| Crystal | Symmetry | Functional | Interband ε2 at 0.5 eV | Interband ε2 at 0.75 eV | Interband ε2 at 1 eV | Interband ε2 at 1.25 eV | Interband ε2 at 1.5 eV | Interband ε2 at 2 eV |
|---|---|---|---|---|---|---|---|---|
| Ca6BiO8 | Fm-3m | r2SCAN | 0.00 | 0.00 | 0.00 | 0.00 | 0.00 | 0.00 |
| Sc₂NiAl | No. 25 | r2SCAN | 49 | 37 | 19 | 18 | 21 | 15 |